Ca5In2N4 [No. 64], (001)-oriented surface, outermost layer In, subsurface Ca
functional: r2SCAN
vacuum work function: 3.92 eV

layered LiFeO2 [R-3m]
functional: r2SCAN+U
Gibbs free energy of OH adsorption: 1.49 eV
η_OER: 0.78 V
reaction free energy of the OH* → O* step: 2.01 eV

CrRh2Te4 [No. 12]
functional: vdW-DF2
DOS within ~0.2 eV of E_F: 0.597 states/eV per atom
spin polarization near the Fermi level: 4.93 %
maximum local spin moment: 3.035 μB

InGa3Sn [No. 2]
functional: r2SCAN
minimum Ga–Ga interatomic distance: 2.68 Å
nearest-neighbour bond length d(Ga–Sn): 2.88 Å
nearest-neighbour bond length d(In–Ga): 2.92 Å

ZnNiHfO4 [No. 74]
functional: HSE06
calculated min. direct gap: 4.16 eV
bandgap calculated with spin–orbit coupling (SOC): 4.16 eV

Rb2PbP4O12 [I-4]
functional: r2SCAN+SOC
spin splitting ΔE_VB: 0.00 meV
spin-orbit-induced spin splitting in the conduction band: 100 meV
conduction-band spin-splitting constant α: 0.41 eV Å

SrLa2O4 [Fd-3m], interstitial H, in the growth that favours it most
functional: r2SCAN with HSE06 band edges
formation energy E_f of the defect with charge +1 for a Fermi level at the top of the valence band: -1.88 eV
formation energy E_f of the defect with charge -1 for a Fermi level at the top of the valence band: 5.19 eV

C18H18ClN3O4 [No. 1]
functional: HSE06
calculated min. direct gap: 4.06 eV
bandgap calculated with spin–orbit coupling (SOC): 4.02 eV